Computed values

We ran r2SCAN shifted to the HSE06 gap on Al2CrS4 in I-4, no. 82 and found that its refractive index at long wavelengths is 2.15, its electronic permittivity is 4.61, its refractive index at 589 nm is 2.25, its birefringence at long wavelengths is 0.058, its birefringence at 589 nm is 0.052 and its onset of direct absorption at 1 per μm is 2.55 eV.
When FrCuScF6 in Imma, no. 74 is calculated with r2SCAN shifted to the HSE06 gap, the refractive index at long wavelengths is 1.49, the electronic permittivity is 2.21, the refractive index at 589 nm is 1.50, the birefringence at long wavelengths is 0.056, the birefringence at 589 nm is 0.061 and the Abbe number is 79.
When C14H10CuN2O8 in P-1 is calculated with r2SCAN+rVV10 shifted to the HSE06 gap, the refractive index at long wavelengths is 1.80, the electronic permittivity is 3.23, the refractive index at 589 nm is 1.84, the birefringence at long wavelengths is 0.506, the birefringence at 589 nm is 0.558 and the Abbe number is 24.
We ran r2SCAN+rVV10 shifted to the HSE06 gap on Ba4GeP4 in P42/nmc, no. 137 and found that its refractive index at long wavelengths is 2.87, its electronic permittivity is 8.25, its refractive index at 589 nm is 3.26, its birefringence at long wavelengths is 0.039, its birefringence at 589 nm is 0.150 and its onset of direct absorption at 1 per μm is 1.43 eV.
When Cr2Se3 in R-3c, no. 167 is calculated with r2SCAN shifted to the HSE06 gap, the refractive index at long wavelengths is 3.75, the electronic permittivity is 14.0, the refractive index at 589 nm is 3.54, the birefringence at long wavelengths is 0.055, the birefringence at 589 nm is 0.188 and the onset of direct absorption at 1 per μm is 0.92 eV.
When Li8N2Se in I41md, no. 109 is calculated with r2SCAN shifted to the HSE06 gap, the refractive index at long wavelengths is 2.18, the electronic permittivity is 4.74, the refractive index at 589 nm is 2.30, the birefringence at long wavelengths is 0.008, the birefringence at 589 nm is 0.009 and the Abbe number is 13.
When TlBH4 in Imm2, no. 44 is calculated with r2SCAN shifted to the HSE06 gap, the refractive index at long wavelengths is 1.92, the electronic permittivity is 3.68, the refractive index at 589 nm is 1.97, the birefringence at long wavelengths is 0.038, the birefringence at 589 nm is 0.044 and the Abbe number is 23.
We ran r2SCAN shifted to the HSE06 gap on Ca3GaN3 in Cmcm, no. 63 and found that its refractive index at long wavelengths is 2.47, its electronic permittivity is 6.08, its refractive index at 589 nm is 2.84, its birefringence at long wavelengths is 0.484, its birefringence at 589 nm is 0.863 and its onset of direct absorption at 1 per μm is 1.41 eV.